Simulation summary

GGA-PBEsol gives In2GaAs2Sb (Cm) a volume of the conventional unit cell of 339.0 Å³ and a number of atoms in the cell of 12.
GGA-PBE predicts that ZrTiIr4 (F-43m) has a volume of the conventional unit cell of 396.0 Å³ and a number of formula units Z of 4.
GGA-PBEsol gives YCu2Er (Fm-3m) a volume of the conventional unit cell (16 atoms) of 317.8 Å³ and a volume per atom of 19.86 Å³.
MACE-MPA-0 (machine-learned potential) gives LaYSc2O6 (P-3m1) a volume of the conventional unit cell of 145.4 Å³, a number of atoms in the cell of 10 and a volume per atom of 14.54 Å³.
r²SCAN predicts that Ta2CSe (R-3m) has a volume of the conventional unit cell (hexagonal axes, Z = 6) of 386.6 Å³.
rev-vdW-DF2 gives HfSiC2 (Pmm2) a volume of the conventional unit cell of 49.76 Å³, a number of atoms in the cell of 4 and a volume per atom of 12.44 Å³.
r2SCAN+rVV10 predicts that TaMo2Te6 (P-6m2) has a volume of the conventional unit cell of 245.2 Å³ and a number of atoms in the cell of 9.
rev-vdW-DF2 predicts that TaMo3Se8 (Pmm2) has a volume of the conventional unit cell of 249.6 Å³, a number of formula units Z of 1 and a volume per atom of 20.80 Å³.